Task: estimate the DFT (r2SCAN) result for magnesium difluoride (Pbcn).
Answer: hole Fröhlich polaron binding energy 989 meV and Fröhlich polaron binding energy Ep (electron) 228 meV